Computed values

OSe₂Y₂ (Pnma)
functional: r²SCAN
C44: 25.7 GPa
C55: 32.4 GPa
C66: 24.3 GPa